{"compound": "rhombohedral HfNb6Cl18", "space_group": "R-3", "method": "r²SCAN+rVV10", "formation energy from the elements [eV/atom]": -1.73}